Calculated properties

Q: What does r2SCAN meta-GGA give for Ca3Au4In [R-3m]?
A: The modulus of rigidity (G) is 15.3 GPa, the Young's modulus (Y) is 42.3 GPa, the ν is 0.38, the density ρ is 9.44 g/cm^3, the bulk modulus is 60.3 GPa and the universal anisotropic index is 1.1.